Simulation summary

At the PET-MAD-S 1.6 (machine-learned potential) level, NbCu2 [Immm] (remark: doubtful: it relaxed to a cell whose proportions differ from the given one's by over 8%) shows a unit cell volume of 82.33 Å³ and a number of atoms in the cell of 6.
According to r2SCAN, CoHfGe [P4/nmm, no. 129] has a unit cell volume (6 atoms) of 91.08 Å³.
According to r2SCAN+rVV10, K2P4S11 [P1] has a unit cell volume of 404.3 Å³ and a number of atoms in the cell of 17.
According to r2SCAN, LaRuSi [P4/nmm] has a unit cell volume (6 atoms) of 129.7 Å³.
At the r2SCAN level, BaEuCd2 [Fm-3m] shows a unit cell volume (Z = 4) of 545.4 Å³.
According to MACE-MPA-0 (machine-learned potential), SnAu2Pd3 [P2/m, no. 10] has a unit cell volume (6 atoms) of 102.6 Å³ and a volume per atom of 17.09 Å³.
At the HSE12s level, InSn2N [R-3m, no. 166] shows a unit cell volume (hexagonal axes) of 246.8 Å³ and a number of atoms in the cell of 12.
According to HSE06, Y3SeS2F3 [R32, no. 155] has a unit cell volume (hexagonal axes) of 465.0 Å³, a number of atoms in the cell of 27 and a volume per atom of 17.22 Å³.
According to PBE, Nb4HfC2N3 [R3m, no. 160] has a unit cell volume (hexagonal axes, 30 atoms) of 339.1 Å³.
According to PBEsol, NiUSr2O6 [Fm-3m, no. 225] has a unit cell volume of 533.7 Å³ and a number of atoms in the cell of 40.
According to r2SCAN+SOC, Zn2PdY3 [P4/mmm, no. 123] has a unit cell volume of 132.9 Å³ and a number of atoms in the cell of 6.
At the r2SCAN+rVV10 level, VNbO4F2 [P6_3/mmc, no. 194] shows a unit cell volume of 262.9 Å³, a number of formula units Z of 2 and a volume per atom of 16.43 Å³.
At the revPBE+D3 level, Al4BaSe7 [Pc, no. 7] shows a unit cell volume of 607.9 Å³, a number of atoms in the cell of 24 and a volume per atom of 25.33 Å³.
According to r2SCAN+U, PuAgSrCl6 [P-31c, no. 163] has a unit cell volume of 526.5 Å³ and a number of formula units Z of 2.
At the PET-OMat-S (machine-learned potential) level, CdMg3Se4 [P-43m, no. 215] shows a unit cell volume of 221.2 Å³, a number of formula units Z of 1 and a volume per atom of 27.66 Å³.
According to r2SCAN+rVV10, AmCs2Br5 [Pnma, no. 62] has a unit cell volume of 1251 Å³ and a number of atoms in the cell of 32.
At the MACE-MPA-0 (machine-learned potential) level, scheelite HfGeO4 shows a unit cell volume (Z = 4) of 253.2 Å³.
At the r2SCAN+rVV10 level, BeCdSe2 [Pna2_1, no. 33] shows a unit cell volume (16 atoms) of 351.0 Å³.
According to r2SCAN, D022 Ga3Ta has a unit cell volume of 124.5 Å³ and a number of atoms in the cell of 8.
At the r2SCAN level, GaAg3La3 [C2/m, no. 12] shows a unit cell volume (28 atoms) of 753.8 Å³.
According to MACE-MPA-0 (machine-learned potential), Ni3Pt4Cu [P4/mmm] has a unit cell volume of 108.2 Å³ and a number of formula units Z of 1.
According to r2SCAN, RuTbSi [Pnma, no. 62] has a unit cell volume (Z = 4) of 214.4 Å³.
At the PBEsol level, chalcopyrite CdSiAs2 [I-42d] shows a unit cell volume (16 atoms) of 378.4 Å³.
At the PBEsol level, Zn5CdSe6 [R3, no. 146] shows a unit cell volume (hexagonal axes) of 836.2 Å³, a number of atoms in the cell of 36 and a volume per atom of 23.23 Å³.
At the GFN1-xTB (tight binding) level, B3N2P [Imm2] shows a unit cell volume (12 atoms) of 93.41 Å³ and a volume per atom of 7.784 Å³.
At the PBE level, Sn4Fe4Ta5 [I4/m, no. 87] shows a unit cell volume of 466.4 Å³, a number of formula units Z of 2 and a volume per atom of 17.94 Å³.
According to HSE12s, Al2ZnNiIr2Zr3 [Amm2, no. 38] has a unit cell volume of 299.1 Å³ and a number of atoms in the cell of 18.
According to r2SCAN, Al12Sr8O21Te2 [Cm, no. 8] has a unit cell volume of 1603 Å³ and a number of formula units Z of 2.
According to LDA, NiPt [R-3m] has a unit cell volume (hexagonal axes) of 76.44 Å³ and a number of atoms in the cell of 6.
At the r2SCAN level, Sn2Pd4Ti3 [P-3m1, no. 164] shows a unit cell volume of 149.4 Å³ and a number of formula units Z of 1.
According to r2SCAN, GaIr2Mg [P4/mmm, no. 123] has a unit cell volume (4 atoms) of 56.20 Å³.
At the r2SCAN+rVV10 level, C12H8IN3 [P-1, no. 2] shows a unit cell volume of 525.1 Å³, a number of atoms in the cell of 48 and a volume per atom of 10.94 Å³.